[DFT (r2SCAN)] Ta3NbOs2 in Cmmm: principal EFG component Vzz at the Nb site = -9.45 ×10²¹ V/m², quadrupole asymmetry parameter for niobium = 0.08, magnitude of e²qQ/h at the Nb site = 73.1 MHz, max. NQR freq. (Nb) = 12.2 MHz
[DFT (r2SCAN)] Sr-Au-Zn-Al compound Sr2Au4Zn3Al in P-4m2, #115: principal EFG component Vzz at the Sr site = -0.78 ×10²¹ V/m², quadrupole asymmetry parameter for strontium = 0.90, magnitude of e²qQ/h at the Sr site = 5.75 MHz, max. NQR freq. (Sr) = 0.892 MHz, principal EFG component Vzz at the Al site = -0.12 ×10²¹ V/m², quadrupole asymmetry parameter for aluminum = 0.00